Task: estimate the DFT-HSE06 result for ZnInGaGeAs4 (I-4) (carriers: holes).
Answer: hole mass m<sub>h</sub> along the lowest-mass direction with the HSE06 hybrid functional 0.38 m0, HSE06-calculated hole mass m<sub>h</sub> along the highest-mass direction 0.41 m0, assured DOS mass m<sub>d</sub>* for holes from HSE06 0.48 m0, HSE06 hole complexity factor 1.3, assured HSE06 complexity factor for holes 1.3 and smallest HSE06-calculated vertical energy distance from the hole band to the next band near the VB edge 0.03 eV